DFT results

SevenNet-0+D3(BJ) (machine-learned potential) run on H4GeNBr3 (space group R3) finished: unit-cell volume (hexagonal axes) = 543.7 Å³, number of formula units Z = 3, volume per atom = 20.14 Å³
DFT (r2SCAN) run on cubic LaCu₄Ag (space group F-43m) finished: conventional cell volume = 382.1 Å³, number of formula units Z = 4
DFT-PBEsol run on monoclinic ordered Mg₀.₂Zn₀.₈Se₀.₂Te₀.₃S₀.₅ (space group Pm) finished: unit cell volume = 459.4 Å³, number of atoms in the cell = 20, volume per atom = 22.97 Å³
SevenNet-l3i5 (machine-learned potential) run on Ca2InGe (space group Fmmm) finished: unit cell volume = 837.6 Å³, number of formula units Z = 8, volume per atom = 26.18 Å³
DFT (r2SCAN) run on Rb4Al2InGa3 (space group Cm) finished: cell volume = 631.0 Å³, number of formula units Z = 2
DFT (LDA) run on hexagonal AuCd₅ (space group P-62m) finished: volume of the conventional unit cell = 111.5 Å³, number of atoms in the cell = 6
DFT (r2SCAN) run on V2Al (space group Fmmm) finished: volume of the conventional unit cell (Z = 4) = 165.8 Å³, volume per atom = 13.82 Å³
DFT (r2SCAN) run on tetragonal Dy₄Cu₃Sb₈ (space group I-42m) finished: volume of the unit cell (30 atoms) = 715.2 Å³
r2SCAN+D3(BJ) run on NaLi3Se2 (space group P-4m2) finished: conventional cell volume = 117.9 Å³, number of formula units Z = 1
DFT (r2SCAN) run on tetragonal TaReSi₄ (space group P4/mmm) finished: volume of the unit cell (Z = 1) = 81.78 Å³, volume per atom = 13.63 Å³
SevenNet-0 (machine-learned potential) run on monoclinic In₅Ga₃Sb₈ (space group C2/m) finished: unit cell volume = 871.8 Å³, number of formula units Z = 2, volume per atom = 27.24 Å³
RPBE run on Al (space group Fm-3m) finished: conventional cell volume (4 atoms) = 67.24 Å³
DFT-PBEsol run on trigonal In₂Ga₃AsN₆ (space group P3m1) finished: unit-cell volume = 159.0 Å³, number of formula units Z = 1
r2SCAN+D3(BJ) run on CBrAs (space group R3m) finished: unit cell volume (hexagonal axes) = 268.2 Å³, number of formula units Z = 3, volume per atom = 29.80 Å³
DFT-PBEsol run on hexagonal TlHF₂ (space group P6₃/mmc) finished: volume of the unit cell = 153.9 Å³, number of atoms in the cell = 8, volume per atom = 19.23 Å³
DFT-PBEsol run on In3Ga2P2Sb3 (space group C2) finished: cell volume V = 563.2 Å³, number of formula units Z = 2
DFT (r2SCAN) run on orthorhombic Y₂Pd₅Ge₃ (space group Cmc2₁) finished: conventional cell volume = 702.8 Å³, number of atoms in the cell = 40, volume per atom = 17.57 Å³
DFT-PBEsol run on KAlS3 (space group Cmc21) finished: unit cell volume = 459.2 Å³, number of formula units Z = 4
DFT-PBEsol run on Cu (space group Fm-3m) finished: unit cell volume (4 atoms) = 45.36 Å³, volume per atom = 11.34 Å³
GAM run on tetragonal CrRu₂ZnN (space group P4/mmm) finished: volume of the conventional unit cell (5 atoms) = 63.94 Å³, volume per atom = 12.79 Å³
DFT-PBEsol run on rhombohedral CaTl₂Se₂O₈ (space group R-3m) finished: unit cell volume (hexagonal axes, 39 atoms) = 608.0 Å³
DFT-PBEsol run on B2 AuCd (space group Pm-3m) finished: unit cell volume = 36.64 Å³, number of atoms in the cell = 2
r2SCAN+rVV10 run on Li2MoO3(OH)2 (space group Cc) finished: conventional cell volume (40 atoms) = 360.8 Å³
DFT (r2SCAN) run on orthorhombic Ni₃Fe₃Cu₂ (space group Cmmm) finished: cell volume = 180.6 Å³, number of atoms in the cell = 16, volume per atom = 11.28 Å³